First-principles data

La₂P₃Pt₇Sc (I4̄m2)
functional: r²SCAN
remark: metallic, and in good metals electrons carry most of the heat
K/G: 2.79
longitudinal sound velocity: 4.41 km/s
speed of sound (transverse waves): 2.17 km/s
average sound velocity: 2.44 km/s
θ_Debye: 278 K
minimal lattice thermal conductivity (k_min): 0.71 W/(m K)

CrNi₃S₂Se₂ (Cmm2)
functional: r²SCAN
remark: metallic, and in good metals electrons carry most of the heat
K/G: 2.32
longitudinal sound velocity: 3.92 km/s
speed of sound (transverse waves): 2.05 km/s
average sound velocity: 2.30 km/s
θ_Debye: 259 K
minimal lattice thermal conductivity (k_min): 0.64 W/(m K)